DFT results

r2SCAN+rVV10 predicts that MgUO₂Cl₄ (space group C2/m) has a net magnetic moment of 0.00 μB/formula unit.

r²SCAN predicts that TiNbRe₂ (space group Fm3̄m) has a net magnetic moment of 0.00 μB/formula unit.

HSEsol predicts that ErTiSi (space group P4/nmm) has a net magnetic moment of 4.20 μB/formula unit.

r2SCAN+rVV10 predicts that Bi₂AsTe (space group R3̄m) has a net magnetic moment of 0.00 μB/formula unit.

GGA-PBE predicts that BaSbBr (space group Pnma) has a net magnetic moment of 0.00 μB/formula unit.

r²SCAN gives La5ScZn6 (space group Immm) a net magnetic moment of 0.00 μB/formula unit.

TASK predicts that SmAlH₆ (space group R3̄m) (remark: other calculations of this phase find no net moment) has a net magnetic moment of 5.00 μB/formula unit.

r²SCAN gives Ba11Gd4O17 (space group P-1) a net magnetic moment of 0.00 μB/formula unit.

optB88-vdW gives Ca₂CuO₃ (space group Immm) (remark: in its own antiferromagnetic order) a net magnetic moment of 0.00 μB/formula unit.

r²SCAN predicts that Li₃Cu₁₃ (space group Im3̄m) has a net magnetic moment of 0.00 μB/formula unit.

WC predicts that Mn₂Pt₃Ni₃ (space group Pmmm) has a net magnetic moment of 8.81 μB/formula unit.

r²SCAN gives Ba5Tl3 (space group P63/mcm) a net magnetic moment of 0.00 μB/formula unit.

GGA-PBEsol predicts that CrSn8Ge7F48 (space group Fmmm) (remark: the magnetic order is undecided) has a net magnetic moment of 2.00 μB/formula unit.

r²SCAN gives ScTa₂Al₄ (space group I4/mmm) a net magnetic moment of 0.00 μB/formula unit.

r2SCAN+U gives SrLa₃Fe₄O₁₂ (space group Pm) a net magnetic moment of 0.00 μB/formula unit.

r²SCAN gives ScRuSi (space group P6̄2m) a net magnetic moment of 0.00 μB/formula unit.

r²SCAN predicts that Cu₁₂As₄S₁₃ (space group I4̄3m) (remark: the magnetic order is undecided) has a net magnetic moment of 1.76 μB/formula unit.

r2SCAN+rVV10 gives Bi2SbSe3 (space group P-3m1) a net magnetic moment of 0.00 μB/formula unit.

PBEsol+SOC gives GdCo3B2 (space group P6/mmm) (remark: other calculations of this phase find no net moment) a net magnetic moment of 6.90 μB/formula unit.

r2SCAN+rVV10 gives Hg₂Ta₃Se₆ (space group P3̄m1) a net magnetic moment of 0.00 μB/formula unit.

rev-vdW-DF2 gives CsLiWO₄ (space group F4̄3m) a net magnetic moment of 0.00 μB/formula unit.

r²SCAN gives SrMgAl₄C₄ (space group P2/m) a net magnetic moment of 0.00 μB/formula unit.

r²SCAN gives Zr₄C₃O (space group C2/m) a net magnetic moment of 0.00 μB/formula unit.

r²SCAN gives Ca₃Se₄ (space group P3̄m1) a net magnetic moment of 0.00 μB/formula unit.